DFT results

Crystal	Space group	Method	Result
C₂ZnN₂	I-42d	HSE06+D3	volume of the conventional unit cell (40 atoms) 839.5 Å³
NbTaN₂	P3m1	PET-OMAD-S (machine-learned potential)	volume of the unit cell (4 atoms) 51.22 Å³